Calculated properties

| formula | symmetry | functional | remark | result |
|---|---|---|---|---|
| ScHf4Zn5 | P4/mmm, No. 123 | r²SCAN | - | unscreened Drude plasma energy 2.77 eV; smallest eigenvalue of the unscreened plasma frequency tensor 2.25 eV; lowest plasmon excitation energy 14.86 eV; αs (opaque sample) 45 %; T_lum (film thickness 10 nm) 19 %; spectral extent of optical hyperbolicity 0.00 eV |
| W2Al | P-3m1 | GGA-PBEsol | without LO-TO splitting | top zone-centre optical mode 308 cm^-1 |
| CaAu2GaAl | I-4m2, No. 119 | MS0 | - | enthalpy of formation -0.74 eV atom⁻¹ |
| Mo2MnRu3Al2 | Pn-3m, No. 224 | r²SCAN | - | net magnetization 0.00 Bohr magnetons per atom |